Computed values

Within r2SCAN+rVV10 shifted to the HSE06 gap, Hg2Cd3SeS4 [#119] is found to have an ordinary refractive index at 589 nm of 2.61 and a c-axis refractive index at 589 nm of 2.73.

Within r2SCAN+U and HSE06, MgMo2O2(PO4)2 [P1] (remark: signs depend on the cell's orientation) is found to have a piezo constant e31 of -0.21 C/m², a piezo constant e32 of -0.15 C/m², a piezo constant e33 of 0.28 C/m², a piezo constant e34 of -0.29 C/m², a piezo constant e35 of 0.00 C/m² and a piezo constant e36 of -0.11 C/m².